DFT results

1. V₄CrRu in Cmmm, #65: r2SCAN magnetic moment 0.00 μB per formula unit